Calculated properties

When CoFe3Ni3 (Cm, #8) is calculated with PBEsol (remark: another spin order may be lower), the magnetic moment is 11.02 μB/formula unit.